compound & symmetry & theory & remark & result & experiment \\
\hline
MgSbAsO6 & P-31c & r2SCAN & - & electronic dielectric constant 3.51; ionic dielectric constant 6.49; refractive index n 1.87; n_max − n_min 0.203; below-bandgap Fresnel reflectance 0.093; electronic part of the polarisability (αel) 10.6 Å³ per formula unit & - \\
Ba3Sc2WO9 & P-3m1 & r2SCAN & - & electronic dielectric constant 4.56; ionic dielectric constant 28.3; refractive index n 2.14; n_max − n_min 0.014; below-bandgap Fresnel reflectance 0.131; electronic part of the polarisability (αel) 27.2 Å³ per formula unit & - \\
Na2CO3 & P63/mmc & r2SCAN & has imaginary modes & electronic dielectric constant 2.20; refractive index n 1.48; n_max − n_min 0.130; below-bandgap Fresnel reflectance 0.038; electronic part of the polarisability (αel) 4.94 Å³ per formula unit; highest polar LO phonon frequency 1575 cm⁻¹ & Na2CO3 (C2/m): refractive index = 1.53 \\
La3Si2O7Cl3 & P21 & r2SCAN & - & electronic dielectric constant 3.59; ionic dielectric constant 10.1; refractive index n 1.90; n_max − n_min 0.030; below-bandgap Fresnel reflectance 0.096; electronic part of the polarisability (αel) 27.2 Å³ per formula unit & - \\
Hf(SeO3)2 & P21/c & r2SCAN & - & electronic dielectric constant 3.40; ionic dielectric constant 8.79; refractive index n 1.84; n_max − n_min 0.154; below-bandgap Fresnel reflectance 0.088; electronic part of the polarisability (αel) 15.0 Å³ per formula unit & - \\
Hf2ON2 & P1 & HSE06 & - & electronic dielectric constant 6.00; lowest zone-centre optical mode frequency 97 cm⁻¹; ω_max(Γ) with LO–TO splitting 808 cm⁻¹ & - \\
C24H20BRb & I-42m & HSE06 & - & electronic dielectric constant 2.68; refractive index n 1.64; n_max − n_min 0.014; below-bandgap Fresnel reflectance 0.058; electronic part of the polarisability (αel) 41.4 Å³ per formula unit & - \\
PdAs2O6 & P-31m & HSE06 & - & electronic dielectric constant 4.47; refractive index n 2.11; n_max − n_min 0.031; below-bandgap Fresnel reflectance 0.128; electronic part of the polarisability (αel) 12.2 Å³ per formula unit & - \\
NaB(OH)4 & P21/c & r2SCAN and r2SCAN+rVV10 & - & electronic dielectric constant 2.22; ionic dielectric constant 2.33; refractive index n 1.49; n_max − n_min 0.044; below-bandgap Fresnel reflectance 0.039; electronic part of the polarisability (αel) 5.79 Å³ per formula unit & NaB(OH)4 (P-1): refractive index = 1.473 (at 589 nm, middle principal value) \\
valentinite (Sb2O3) & - & HSE06 & - & electronic dielectric constant 4.57; refractive index n 2.14; n_max − n_min 0.181; below-bandgap Fresnel reflectance 0.131; electronic part of the polarisability (αel) 11.1 Å³ per formula unit & refractive index = 2.35 (valentinite, at 589 nm, anisotropic crystal), size of the birefringence = 0.17 (valentinite, single crystal) \\
AgMgNiF6 & C2/c & r2SCAN+U and PBEsol+U & - & electronic dielectric constant 3.38; ionic dielectric constant 3.17; refractive index n 1.84; n_max − n_min 0.200; below-bandgap Fresnel reflectance 0.087; electronic part of the polarisability (αel) 11.7 Å³ per formula unit & - \\
ZnFeO(PO4) & Cc & HSE06 & - & electronic dielectric constant 3.55; refractive index n 1.89; n_max − n_min 0.241; below-bandgap Fresnel reflectance 0.094; electronic part of the polarisability (αel) 10.2 Å³ per formula unit & - \\
As2Se3 & P21/m & r2SCAN and r2SCAN+rVV10 & has imaginary modes & electronic dielectric constant 20.2; refractive index n 4.49; n_max − n_min 1.555; below-bandgap Fresnel reflectance 0.404; electronic part of the polarisability (αel) 24.7 Å³ per formula unit; highest polar LO phonon frequency 256 cm⁻¹ & As2Se3 (amorphous): refractive index = 2.796 (at 4000 nm); As2Se3 (phase not stated): electronic permittivity = 10.5 (along a, 300 K) \\
delta-Al(OH)3 & - & HSE06 & - & electronic dielectric constant 2.66; refractive index n 1.63; n_max − n_min 0.022; below-bandgap Fresnel reflectance 0.058; electronic part of the polarisability (αel) 3.99 Å³ per formula unit & Al(OH)3 (bayerite, P21/c): refractive index = 1.583 (at 589 nm, single value); Al(OH)3 (gibbsite, P21/c): size of the birefringence = 0.02 (at 589 nm) \\
BiS2 & P21 & r2SCAN and r2SCAN+rVV10 & - & electronic dielectric constant 12.1; ionic dielectric constant 37.8; refractive index n 3.47; n_max − n_min 0.239; below-bandgap Fresnel reflectance 0.306; electronic part of the polarisability (αel) 13.5 Å³ per formula unit & - \\
Sr3MoO6 & R-3 & HSE06 & - & electronic dielectric constant 3.64; refractive index n 1.91; n_max − n_min 0.045; below-bandgap Fresnel reflectance 0.097; electronic part of the polarisability (αel) 17.8 Å³ per formula unit & - \\